Simulation summary

CoMn2F6 (space group P-1, No. 2) by r2SCAN+U => volume of the conventional unit cell (18 atoms) 225.9 Å³
BaPb4S5 (space group Immm) by PET-MAD-S 1.6 (machine-learned potential) => unit-cell volume (20 atoms) 561.1 Å³
wurtsalt ZnZrN2 (space group P3m1) by r2SCAN => conventional cell volume (Z = 1) 49.12 Å³
Ti8C5 (space group R-3m, No. 166) by revPBE => unit-cell volume (hexagonal axes, Z = 3) 491.8 Å³, volume per atom 12.61 Å³
CdTiNSb (space group P3m1, No. 156) by PBE => unit cell volume (4 atoms) 93.51 Å³
ZrSi2O6 (space group C222, No. 21) by PBEsol => unit cell volume 309.3 Å³, number of formula units Z 2
BaZr6Pb (space group Cmcm, No. 63) by PBEsol => cell volume V (32 atoms) 837.4 Å³, volume per atom 26.17 Å³
La2ScAlO6 (space group P4/mmm) by SevenNet-l3i5 (machine-learned potential) => volume of the conventional unit cell 123.0 Å³, number of atoms in the cell 10
SrAl4 (space group I4/mmm, No. 139) by PET-OMAD-S (machine-learned potential) => volume of the unit cell 217.5 Å³, number of formula units Z 2, volume per atom 21.75 Å³
NbTa5IrPt (space group Pmm2) by PET-MAD-S 1.6 (machine-learned potential) => volume of the conventional unit cell (Z = 1) 135.3 Å³, volume per atom 16.91 Å³
Ru2ZnB2 (space group I4_1/amd, No. 141) by r2SCAN => volume of the unit cell 210.8 Å³, number of atoms in the cell 20, volume per atom 10.54 Å³
LiAlGe (space group F-43m, No. 216) by PBEsol => unit-cell volume 211.2 Å³, number of formula units Z 4